Calculated properties

| Compound | Symmetry | System | Theory | Remark | Result | experiment |
|---|---|---|---|---|---|---|
| cubic RhAsSe | No. 198 | - | r2SCAN meta-GGA | - | elastic stiffness constant C11 305 GPa; elastic stiffness constant C12 62.0 GPa; elastic stiffness constant C44 76.7 GPa | - |
| X1-lanthanum monosilicate | - | 2p3/2 core orbital of silicon | HSE06 hybrid DFT | - | VBM-referenced binding energy (BE) 98.02 eV | - |
| orthorhombic Ba-Ag-Al compound BaAg₃Al₅ | No. 63 | - | r2SCAN meta-GGA | metallic, and in good metals electrons carry most of the heat | electronic thermal conductivity from the Wiedemann–Franz law at 300 K 22 W/(m·K); B/G 2.08; longitudinal wave speed c_L 4.72 km s⁻¹; shear wave velocity 2.55 km s⁻¹; average speed of sound 2.85 km s⁻¹; Debye temp. 308 K; κ_min 0.72 W/(m·K) | - |
| monoclinic Ca-Pd-Zn compound Ca₃PdZn₈(100) | No. 12 | 8.7 Å thick | DFT (PBEsol) | - | work function 3.51 eV | - |
| cubic Co-Zn-Sn compound Co₂ZnSn | No. 225 | - | r2SCAN meta-GGA | - | cobalt 3d density of states at the Fermi energy per eV per cobalt atom 0.60; zinc 3d density of states at the Fermi energy per eV per zinc atom 0.015; tin 5s density of states at the Fermi energy per eV per tin atom 0.018; tin 5p density of states at the Fermi energy per eV per tin atom 0.19 | - |
| 4H(b)-tantalum(IV) selenide | - | - | rVV10 | - | DOS near E_F (about ±0.4 eV) 0.573 states/eV per atom | - |
| orthorhombic magnesium mercury telluride MgHg₂Te₃ | No. 36 | - | r2SCAN meta-GGA | - | directionally averaged hole effective mass (harmonic mean) 0.192 m_e | - |
| monoclinic AsN₉ | No. 14 | - | r2SCAN meta-GGA | - | Debye-averaged speed of sound 1.73 km s⁻¹; maximum sound velocity over all directions 3.15 km s⁻¹; lowest elastic wave velocity along any direction 1.18 km s⁻¹; longitudinal acoustic impedance of the polycrystalline aggregate 6.0 MRayl; Cahill–Watson–Pohl κ_L,min at T = 300 K 0.52 W/(m·K) | - |
| orthorhombic Na₂S₂O₆·2H₂O(010) | No. 62 | H-terminated, with H (out of NaH), O, Na (out of NaH) and 2 O beneath, from the bulk band edges | r2SCAN meta-GGA | - | CBM depth below vacuum -0.62 eV | - |
| triclinic C₂H₁₀N₂Nd₂O₁₆S₄ | No. 2 | - | r²SCAN+rVV10 | - | N 2p PDOS per atom integrated over occupied states 3.9; mean energy of the filled nitrogen 2p states measured from the valence band edge -6.61 eV; H 1s PDOS per atom integrated over occupied states 0.5; mean energy of the filled hydrogen 1s states measured from the valence band edge -5.61 eV; Nd 5d PDOS per atom integrated over occupied states 1.1; mean energy of the filled neodymium 5d states measured from the valence band edge -3.81 eV | - |
| monoclinic silver gold aluminum oxide AgAu₂Al₃O₆ | No. 12 | - | HSE06 hybrid DFT | - | theoretical band gap 1.87 eV | - |
| monoclinic TiYSi₂O₇ | No. 5 | - | r²SCAN+U and HSE06 | - | maximum longitudinal piezoelectric stress coefficient 0.86 C/m²; maximum longitudinal piezoelectric strain constant 7.4 pC/N; largest piezoelectric shear constant d 16.0 pC/N; magnitude of the hydrostatic piezoelectric strain constant 2.7 pC/N; max. longitudinal piezo voltage constant g 77.0 mV m/N; largest electromechanical coupling k_t² 3.9 % | - |
| hexagonal samarium(III) hydride | No. 165 | - | r2SCAN meta-GGA | 4f levels left out | E_hull 0.0 meV atom⁻¹; crystal density 6.08 g/cm³ | SmH3 (hexagonal, P-3c1): density 6.06 g/cm³ |
| monolayer ScOBr stacked on monolayer HfSe₂ | - | - | HSE06 with r²SCAN's spin-orbit shift | - | theoretical energy gap of the bottom layer 1.13 eV; theoretical energy gap of the top layer 4.83 eV | - |
| Ca3MgTe4 | Cmmm | - | r²SCAN+rVV10 | - | E_hull 30 meV atom⁻¹; cohesive energy 3.98 eV/atom; crystal density 4.46 g/cm³; ΔH_f (incl. SOC) -1.663 eV/atom | - |
| tetragonal LaAsSe | No. 139 | - | r²SCAN+rVV10 | - | formation energy per atom -1.75 eV/atom | - |